Within r2SCAN, BaMn4P4Y (P4/mmm, #123) is found to have a normalized volume derivative of the magnetic moment, (V/M)(dM/dV) of 0.82 and a bulk modulus of 58.3 GPa. Within r2SCAN, C3Cr2Ti2 (C2/m, #12) is found to have a normalized volume derivative of the magnetic moment, (V/M)(dM/dV) of 3.35 and a bulk modulus of 196 GPa. Within r2SCAN, Ir3Cu2 (R-3m) is found to have a normalized volume derivative of the magnetic moment, (V/M)(dM/dV) of 3.68 and a bulk modulus of 274 GPa. Within r2SCAN, FeGeHf2 (P2_1/m, #11) is found to have a normalized volume derivative of the magnetic moment, (V/M)(dM/dV) of 1.52 and a bulk modulus of 137 GPa. Hf4Fe3Rh (Pmmm) was studied in r2SCAN, where its normalized volume derivative of the magnetic moment, (V/M)(dM/dV) equals 2.45 and its bulk modulus equals 164 GPa. Within r2SCAN, Co6P4Sc (P-6m2, #187) is found to have a normalized volume derivative of the magnetic moment, (V/M)(dM/dV) of 2.38 and a bulk modulus of 216 GPa. Within r2SCAN+rVV10, Se4Ta2Te2W (P3m1, #156) is found to have a normalized volume derivative of the magnetic moment, (V/M)(dM/dV) of 0.80 and a bulk modulus of 32.7 GPa. Co3Ir (Cmmm, #65) was studied in r2SCAN, where its normalized volume derivative of the magnetic moment, (V/M)(dM/dV) equals 0.67 and its bulk modulus equals 215 GPa. Within r2SCAN, Fe2Mn7Zr3 (R-3m, #166) is found to have a normalized volume derivative of the magnetic moment, (V/M)(dM/dV) of 1.46 and a bulk modulus of 89.5 GPa. Within r2SCAN, Ir3MnZn2 (Cmmm, #65) is found to have a normalized volume derivative of the magnetic moment, (V/M)(dM/dV) of 0.88 and a bulk modulus of 232 GPa. Within r2SCAN, CrFeMnSb (F-43m, #216) is found to have a normalized volume derivative of the magnetic moment, (V/M)(dM/dV) of 0.99 and a bulk modulus of 104 GPa. Within r2SCAN, V3SnC (Cmcm) is found to have a normalized volume derivative of the magnetic moment, (V/M)(dM/dV) of 6.00 and a bulk modulus of 133 GPa.